## Ba2Cu2GaF12 in P-1
r2SCAN results
energy above the ground-state hull: 0.0 meV/atom
cohesive energy of the solid: 4.44 eV atom⁻¹
density: 5.20 g/cm3

## LiCdPuO5 in C2/c
r2SCAN+U results
energy above the ground-state hull: 115 meV/atom
density: 6.50 g/cm3

## Mg14ZnFeO16 in Pmmm
r2SCAN+U results
energy above the ground-state hull: 10 meV/atom
density: 3.96 g/cm3

## RbNiThS3 in Cmcm
r2SCAN+rVV10 results
energy above the ground-state hull: 30 meV/atom
cohesive energy of the solid: 5.18 eV atom⁻¹
density: 5.14 g/cm3
formation energy with SOC: -1.621 eV atom⁻¹

## MnH10As4O16 in P-1
r2SCAN+U+rVV10 results
energy above the ground-state hull: 18 meV/atom
density: 3.16 g/cm3

## Sr3Ta6Si4O26 in P-62m
r2SCAN results
energy above the ground-state hull: 5 meV/atom
cohesive energy of the solid: 6.94 eV atom⁻¹
density: 5.91 g/cm3
formation energy with SOC: -3.205 eV atom⁻¹

## quartz-type AlAsO4
r2SCAN results
energy above the ground-state hull: 0.0 meV/atom
cohesive energy of the solid: 5.15 eV atom⁻¹
density: 3.33 g/cm3
experimental value: density 3.36 g/cm³ (trigonal, 293 K, X-ray density)

## Li2ZnMnCl6 in R3
r2SCAN+U results
energy above the ground-state hull: 39 meV/atom
density: 2.91 g/cm3

## CaCeN2 in R-3m
r2SCAN results
energy above the ground-state hull: 0.0 meV/atom
cohesive energy of the solid: 5.43 eV atom⁻¹
density: 5.51 g/cm3

## Rb3Hg2F7 in I4/mmm
r2SCAN results
energy above the ground-state hull: 4 meV/atom
cohesive energy of the solid: 3.07 eV atom⁻¹
density: 5.56 g/cm3
formation energy with SOC: -2.282 eV atom⁻¹

## Cs2SnGe3O9 in P6_3/m
r2SCAN results
energy above the ground-state hull: 0.0 meV/atom
cohesive energy of the solid: 4.72 eV atom⁻¹
density: 5.09 g/cm3
formation energy with SOC: -1.934 eV atom⁻¹

## Sr2CoWO6 in C2/m
r2SCAN+U results
energy above the ground-state hull: 0.0 meV/atom
density: 6.83 g/cm3

## PbSnS2 in Pmc21
r2SCAN+rVV10 results
energy above the ground-state hull: 0.0 meV/atom
cohesive energy of the solid: 3.78 eV atom⁻¹
density: 6.42 g/cm3
formation energy with SOC: -0.538 eV atom⁻¹
experimental value: PbSnS2 (teallite, Pnma): density 6.36 g/cm³ (measured specific gravity)

## Li2ThSnCl8 in P-1
r2SCAN+rVV10 results
energy above the ground-state hull: 83 meV/atom
cohesive energy of the solid: 3.97 eV atom⁻¹
density: 3.27 g/cm3
formation energy with SOC: -2.006 eV atom⁻¹

## Ca2MgPuO6 in P2_1/c
r2SCAN results
energy above the ground-state hull: 31 meV/atom
cohesive energy of the solid: 5.66 eV atom⁻¹
density: 5.86 g/cm3
formation energy with SOC: -3.099 eV atom⁻¹

## C5H11CoNO7S in P21
r2SCAN+rVV10 results
energy above the ground-state hull: 138 meV/atom
cohesive energy of the solid: 4.46 eV atom⁻¹
density: 2.06 g/cm3

## Na2VCl4 in Cmmm
r2SCAN+U results
energy above the ground-state hull: 2 meV/atom
density: 2.37 g/cm3

## TlCeTeS in R3m
r2SCAN+rVV10 results
energy above the ground-state hull: 61 meV/atom
cohesive energy of the solid: 4.52 eV atom⁻¹
density: 6.50 g/cm3
formation energy with SOC: -1.412 eV atom⁻¹

## KYP2O7 in P2_1/c
r2SCAN results
energy above the ground-state hull: 10 meV/atom
cohesive energy of the solid: 5.78 eV atom⁻¹
density: 2.92 g/cm3

## Na3Cr3SnSe8 in R-3m
r2SCAN results
energy above the ground-state hull: 2 meV/atom
cohesive energy of the solid: 3.46 eV atom⁻¹
density: 4.80 g/cm3
formation energy with SOC: -0.975 eV atom⁻¹

## Tl2TaCl6 in C2/m
r2SCAN+rVV10 results
energy above the ground-state hull: 18 meV/atom
cohesive energy of the solid: 3.79 eV atom⁻¹
density: 5.66 g/cm3
formation energy with SOC: -1.421 eV atom⁻¹

## CdSnP2 chalcopyrite
r2SCAN+rVV10 results
energy above the ground-state hull: 0.0 meV/atom
cohesive energy of the solid: 3.14 eV atom⁻¹
density: 4.82 g/cm3
formation energy with SOC: -0.162 eV atom⁻¹
experimental value: density 4.853 g/cm³ (chalcopyrite, X-ray), formation enthalpy -89.8 kJ/mol

## AuTiS2 in P6_3/mmc
r2SCAN results
energy above the ground-state hull: 49 meV/atom
cohesive energy of the solid: 4.58 eV atom⁻¹
density: 6.73 g/cm3
formation energy with SOC: -1.066 eV atom⁻¹

## C34H30N4O2 in P-1
r2SCAN+rVV10 results
energy above the ground-state hull: 167 meV/atom
cohesive energy of the solid: 5.17 eV atom⁻¹
density: 1.36 g/cm3